crystal  symmetry  theory  remark  result
LiAgSc2Se4  I-4  HISS  -  unit-cell volume 432.6 Å³; number of formula units Z 2
wadeite-type potassium tetrasilicate  -  PET-OMATPES (a learned potential that was trained on r²SCAN), at its own relaxed structure and not DFT's  -  cell volume V 361.2 Å³; number of formula units Z 2
orthorhombic TiPtZn  Cmcm, no. 63  HSE03  -  volume of the conventional unit cell (12 atoms) 184.8 Å³; volume per atom 15.40 Å³
tetragonal SrCaNi$_{2}$Si$_{2}$  P4mm, no. 99  PET-OMat-S (machine-learned potential)  doubtful: it relaxed to a cell whose proportions differ from the given one's by over 8%  cell volume 127.1 Å³; number of formula units Z 1
monoclinic Sr$_{5}$Zr$_{3}$Si$_{8}$  C2, no. 5  GGA-PBE  -  unit cell volume (Z = 2) 762.3 Å³
monoclinic Pd$_{2}$SnGe  P2$_{1}$/m, no. 11  r²SCAN  -  unit-cell volume 143.2 Å³; number of formula units Z 2; volume per atom 17.90 Å³
trigonal In$_{3}$Ga$_{5}$N$_{8}$  P3m1, no. 156  r²SCAN  -  unit-cell volume 206.6 Å³; number of atoms in the cell 16
Ra2BaI3F3  P4/nmm  r²SCAN  -  unit-cell volume (18 atoms) 552.6 Å³
YS  Immm  PET-OMAD-S (machine-learned potential)  -  unit cell volume (4 atoms) 81.28 Å³; volume per atom 20.32 Å³
cubic ScCuGe  F-43m, no. 216  r²SCAN  -  cell volume 206.8 Å³; number of atoms in the cell 12
Ag3In2(AsO4)3  C2/c  r²SCAN  -  cell volume 1070 Å³; number of atoms in the cell 80
orthorhombic KAlSeTe  I2$_{1}$2$_{1}$2$_{1}$, no. 24  MACE-MPA-0 (machine-learned potential)  -  unit cell volume (16 atoms) 530.9 Å³
trigonal TlAlPAs  P3m1, no. 156  PBE+D3(BJ)  -  unit cell volume (Z = 1) 99.41 Å³
green phase BaDy$_{2}$CuO$_{5}$  -  HSE  -  volume of the unit cell 490.3 Å³; number of formula units Z 4; volume per atom 13.62 Å³
Ga3AlAs3Sb  Cm  GGA-PBEsol  -  unit cell volume 389.8 Å³; number of formula units Z 2
orthorhombic Hf$_{4}$CN$_{2}$  F222, no. 22  GGA-PBEsol  -  volume of the conventional unit cell 371.1 Å³; number of atoms in the cell 28
monoclinic diarsenic tritelluride  -  r²SCAN+rVV10  -  unit cell volume 585.8 Å³; number of formula units Z 4
trigonal PtCo$_{4}$Ni  P3m1, no. 156  MACE-MPA-0 (machine-learned potential)  -  volume of the conventional unit cell 72.35 Å³; number of atoms in the cell 6
rhombohedral Sn$_{5}$GeN$_{8}$  R-3m, no. 166  GGA-PBEsol  -  volume of the conventional unit cell (hexagonal axes) 529.5 Å³; number of formula units Z 3
hexagonal WNb$_{2}$CN$_{2}$  P-6m2, no. 187  GGA-PBEsol  -  unit cell volume 63.75 Å³; number of formula units Z 1
cubic GdPd$_{3}$B  Pm-3m, no. 221  PET-OMat-S (machine-learned potential)  -  cell volume (Z = 1) 81.72 Å³
tetragonal AgAl$_{3}$Bi$_{2}$Te$_{2}$  P-4m2, no. 115  r²SCAN  -  cell volume V 252.2 Å³; number of atoms in the cell 8; volume per atom 31.53 Å³
tetragonal Mg$_{2}$SnSiAs$_{4}$  I-4, no. 82  HSE  -  unit cell volume 406.4 Å³; number of atoms in the cell 16
orthorhombic TiIrSi  Pnma, no. 62  r²SCAN  -  volume of the conventional unit cell (Z = 4) 173.5 Å³
DySi₃O  R3̄m  r²SCAN+rVV10  -  unit cell volume (hexagonal axes, Z = 12) 1090 Å³
tetragonal HfGeAs  P4/nmm, no. 129  r²SCAN  -  cell volume V 110.8 Å³; number of formula units Z 2
cubic Sc$_{4}$Co$_{7}$Ge$_{6}$  Im-3m, no. 229  PET-OMAD-S (machine-learned potential)  -  cell volume V (Z = 2) 462.9 Å³
tetragonal La$_{5}$As$_{2}$Te  I4/mcm, no. 140  GGA-PBE  -  cell volume (32 atoms) 954.6 Å³
Sc2SbBi  P63/mmc  DFT-LDA  -  unit-cell volume 199.8 Å³; number of formula units Z 2
SnPt2MoTe8  P2/m  r²SCAN+rVV10  -  cell volume V (12 atoms) 325.6 Å³
hexagonal GdCdSn  P6$_{3}$/mmc, no. 194  r²SCAN  -  unit cell volume 313.4 Å³; number of atoms in the cell 12
tetragonal Cs$_{4}$K$_{4}$TeSe$_{3}$  I4mm, no. 107  HSE  -  conventional cell volume 1018 Å³; number of atoms in the cell 24; volume per atom 42.42 Å³